Computed values

[r²SCAN] Ba2RuIr3O12 (Cm): field gradient Vzz (Ru) = 2.37 ×10²¹ V/m², quadrupole coupling size (Ru) = 26.3 MHz, highest NQR line (Ru) = 7.86 MHz
[r²SCAN] SmCo2P2 (I4/mmm): field gradient Vzz (Co) = -2.38 ×10²¹ V/m², field gradient's asymmetry (Co) = 0.00, quadrupole coupling size (Co) = 24.2 MHz, highest NQR line (Co) = 5.19 MHz, field gradient Vzz (P) = 6.21 ×10²¹ V/m², field gradient's asymmetry (P) = 0.00
[r²SCAN] Sc4InC2Bi (P-6m2): field gradient Vzz (In) = -32.7 ×10²¹ V/m², field gradient's asymmetry (In) = 0.00, quadrupole coupling size (In) = 610 MHz, highest NQR line (In) = 102 MHz, field gradient Vzz (C) = 0.51 ×10²¹ V/m², field gradient's asymmetry (C) = 0.00
[r2SCAN+rVV10] Tl4Ru2OCl10 (I4/mmm): field gradient Vzz (Ru) = 9.32 ×10²¹ V/m², field gradient's asymmetry (Ru) = 0.00, quadrupole coupling size (Ru) = 104 MHz, highest NQR line (Ru) = 31.1 MHz, field gradient Vzz (O) = 2.62 ×10²¹ V/m², field gradient's asymmetry (O) = 0.02
[r2SCAN+U] MnSO4 (P-1): field gradient Vzz (S) = -1.28 ×10²¹ V/m², field gradient's asymmetry (S) = 0.80, quadrupole coupling size (S) = 2.15 MHz, highest NQR line (S) = 1.19 MHz
[r2SCAN+rVV10] Cs2Rb3NaCl6 (C2/m): field gradient Vzz (Cs) = 3.81 ×10²¹ V/m², field gradient's asymmetry (Cs) = 0.22, quadrupole coupling size (Cs) = 0.316 MHz, highest NQR line (Cs) = 0.067 MHz, field gradient Vzz (Na) = -0.28 ×10²¹ V/m², field gradient's asymmetry (Na) = 0.39
[r²SCAN] Hf2Ti4Sn3N3 (C2/c): field gradient Vzz (Hf) = 5.86 ×10²¹ V/m², field gradient's asymmetry (Hf) = 0.01, quadrupole coupling size (Hf) = 477 MHz, highest NQR line (Hf) = 102 MHz
[r2SCAN+rVV10] BaCdOTe (P63mc): field gradient Vzz (O) = 6.92 ×10²¹ V/m², field gradient's asymmetry (O) = 0.00, quadrupole coupling size (O) = 4.28 MHz, highest NQR line (O) = 1.29 MHz, field gradient Vzz (Te) = -6.94 ×10²¹ V/m², field gradient's asymmetry (Te) = 0.00
[r²SCAN] Y2TiGaN (P4/mmm): field gradient Vzz (Ga) = -3.58 ×10²¹ V/m², field gradient's asymmetry (Ga) = 0.00, quadrupole coupling size (Ga) = 14.8 MHz, highest NQR line (Ga) = 7.40 MHz, field gradient Vzz (N) = -2.36 ×10²¹ V/m², field gradient's asymmetry (N) = 0.00
[r²SCAN] HoFeGe2 (P21/m): field gradient Vzz (Fe) = 3.10 ×10²¹ V/m², field gradient's asymmetry (Fe) = 0.47
[r²SCAN] Pb2LuAl3O8 (Pn-3m): field gradient Vzz (Pb) = -38.3 ×10²¹ V/m², field gradient's asymmetry (Pb) = 0.00, field gradient Vzz (Lu) = -27.2 ×10²¹ V/m², field gradient's asymmetry (Lu) = 0.00, quadrupole coupling size (Lu) = 2296 MHz, highest NQR line (Lu) = 492 MHz
[r²SCAN] Cu2Zn8Ga (C2/m): field gradient Vzz (Cu) = 2.51 ×10²¹ V/m², field gradient's asymmetry (Cu) = 0.07, quadrupole coupling size (Cu) = 13.4 MHz, highest NQR line (Cu) = 6.68 MHz, field gradient Vzz (Ga) = 8.54 ×10²¹ V/m², field gradient's asymmetry (Ga) = 0.51
[r2SCAN+U] LiPu4F10 (P-1): field gradient Vzz (Li) = -0.02 ×10²¹ V/m²
[r²SCAN] Sr2Pd4ZnIn3 (P-4m2): field gradient Vzz (Sr) = -1.11 ×10²¹ V/m², field gradient's asymmetry (Sr) = 0.77, quadrupole coupling size (Sr) = 8.19 MHz, highest NQR line (Sr) = 1.30 MHz, field gradient Vzz (Zn) = 4.42 ×10²¹ V/m², field gradient's asymmetry (Zn) = 0.00
[r²SCAN] EuYSi2O7 (C2): field gradient Vzz (Y) = 9.19 ×10²¹ V/m², field gradient's asymmetry (Y) = 0.48, field gradient Vzz (Si) = 2.08 ×10²¹ V/m², field gradient's asymmetry (Si) = 0.24
[r²SCAN] La2Pd6B (P-3m1): field gradient Vzz (La) = -11.4 ×10²¹ V/m², field gradient's asymmetry (La) = 0.00, quadrupole coupling size (La) = 56.9 MHz, highest NQR line (La) = 12.2 MHz, field gradient Vzz (Pd) = 11.2 ×10²¹ V/m², field gradient's asymmetry (Pd) = 0.92